Calculated properties

With r²SCAN+rVV10, we obtain for Tl₉GdTe₆ (space group I4/m) a calculated band gap of 0.7 eV.